DFT results

We ran HSE06 on γ-germanium nitride [Fd-3m] and found that its unit cell volume is 549.4 Å³ and its number of formula units Z is 8. When Cu5Pb [R32] is calculated with SevenNet-0 (machine-learned potential), the unit cell volume (hexagonal axes, 18 atoms) is 261.4 Å³. We ran PET-OMAD-S+D3(BJ) (machine-learned potential) on tetragonal CuAlSi2N4 [I-4] and found that its unit cell volume is 154.4 Å³ and its number of atoms in the cell is 16. We ran PBEsol on Nb3Fe2Pd [Fd-3m] and found that its unit cell volume (96 atoms) is 1428 Å³.